DFT results

| compound | symmetry | system | theory | remark | result |
|---|---|---|---|---|---|
| FeSbO4 (iron antimonate) | I41md | +2.4% equibiaxial strain in (001) | HSE06 hybrid DFT | - | strain normal to the (001) plane -1.505 % |
| CuInSn4 | C2/c | - | r2SCAN meta-GGA | - | electrons per atom (filled shells, Cu 3d) 9.7; band centre from the Fermi level (filled shells, Cu 3d) -3.66 eV; electrons per atom (filled shells, In 5s) 1.3; band centre from the Fermi level (filled shells, In 5s) -4.99 eV; electrons per atom (filled shells, In 5p) 1.8; band centre from the Fermi level (filled shells, In 5p) -3.93 eV |
| (11-20) Cd2Hg2SSe3 surface | P3m1 | d_slab = 8.6 Å | DFT (PBEsol) | - | computed smallest direct gap 1.151 eV |
| RbReCl6 | R-3 | at the lattice parameters of CsReCl6 | DFT (PBEsol) | - | net magnetic moment 0.25 μB/atom |
| C6H7BrO3 | P212121 | bromine vacancy defect, Δμ from equilibrium with the host's decomposition products | r²SCAN+rVV10 with HSE06 band edges | - | formation energy with Fermi level in mid gap 1.65 eV |
| ZnSiPSb | Cc | +1.5% biaxial (001) strain at constant perpendicular cell length | DFT (PBEsol) | doubtful | mean electronic relative permittivity 14.62; long-wavelength refractive index (mean over directions) 3.823 |
| Ca2MgSbN | P4/mmm | - | r²SCAN+SOC | The undoped crystal's own electrons and holes change the coefficient by 10 μV/K or more up to 10¹⁹ per cm³ at 300 K, up to 10¹⁹ at 600 K and up to 10²⁰ at 900 K, and the second set's often at heavier doping and lower temperature too. Those values hang on the gap, and on giving electrons and holes the same relaxation time. r2SCAN usually makes a gap too narrow. HSE06 gives these bands a gap of 0.05 eV | undoped Seebeck coefficient with scattering by density of states (300 K) -32 μV/K; undoped Seebeck coefficient with scattering by density of states (600 K) -7 μV/K; undoped Seebeck coefficient with scattering by density of states (900 K) -10 μV/K |
| Cd4S3Te | R3m | - | Stillinger-Weber (force field) | without LO-TO splitting | highest zone-center phonon frequency 368 cm-1 |
| CeCdV2O8 | I-4m2 | - | HSE06 hybrid DFT | - | computed band gap 3.25 eV |
| C22H12N2O2S | P-1 | external pressure of 0.5 GPa | HSE06+D3(BJ) | - | computed band gap 1.48 eV |
| hexagonal CaTa4O11(10-12) on a cubic GeTe(110) substrate | - | - | r²SCAN+rVV10 with HSE06 band edges | - | valence offset (film less substrate) -4.12 eV; conduction offset (film less substrate) 0.555 eV |
| Ir5Pt | Cmmm | - | r2SCAN meta-GGA | - | absorption of a small sphere in water (400 to 700 nm) 7.2 μm²/μm³; absorption of a small sphere in water (700 to 1350 nm) 1.8 μm²/μm³ |
| (0001) ilmenite magnesium metastannate surface | - | Mg termination above 3 O | r2SCAN meta-GGA | - | tensile surface stress averaged over directions -2.4 N/m |
| Rb2TiSi6O15 | Cc | - | r2SCAN meta-GGA | - | elastic constant (C44) 38.4 GPa; elastic constant (C55) 32.6 GPa; elastic constant (C66) 44.5 GPa; elastic constant (C15) 3.7 GPa; elastic constant (C25) -0.1 GPa; elastic constant (C35) 14.8 GPa |
| SrZn2As2 | P-3m1 | at 300 K | r2SCAN meta-GGA | - | frequency below which heat is carried in 100 nm grains (50%) 62 cm-1; frequency below which heat is carried in 100 nm grains (90%) 135 cm-1 |
| Ag2BeSnSe4 | I-42m | antimony at the tin position, growth conditions most conducive to defect formation | r²SCAN+rVV10 with HSE06 band edges | further charges may be stable | formation energy with Fermi level in mid gap 0.82 eV |